Computed values

ilmenite NaBiO3 was studied in strained cells' levels (r2SCAN, without spin-orbit coupling), where its deformation potential constant for holes equals 1.5 eV.